Compound	Symmetry	Theory	Remark	Energy of mixing ΔE$_{mix}$ (reference states: Pd$_2$Ni and Pd$_2$Pt, both in space group C2/m) [meV atom⁻¹]
Pd$_8$Ni$_3$Pt	P1	DFT (r2SCAN)	doubtful: the cell and its end members may not have kept one structure	2.467